Calculated properties

With DFT-r2SCAN, we obtain for Rh7Sn3 (C2/m) a Re ε_r at 633 nm wavelength of -6.0 and an ε″(633 nm) of 31.

Calculations on Ti3Ta4W2 (P-1) with DFT-r2SCAN yield a N_3d(E_F) of Ti in states/(eV·Ti atom) of 1.33, a N_5d(E_F) of Ta in states/(eV·Ta atom) of 0.79 and a N_5d(E_F) of W in states/(eV·W atom) of 0.58.

Calculations on FeRhAu2 (P4mm) with DFT-r2SCAN yield a DOS(E_F) of 0.44 per eV per atom.

With r²SCAN+rVV10, we obtain for Rb2HCl (R-3m) an E_hull of 12 meV/atom, a cohesive energy E_c of 2.60 eV per atom and a density of 2.79 g/cm3.